Nb2Ir6Al3Si [I4mm] by GGA-PBEsol (remark: doubtful) → mixing energy relative to NbIr3Al2 and NbIr3Si2 in the P4/mmm structure -33.20 meV/atom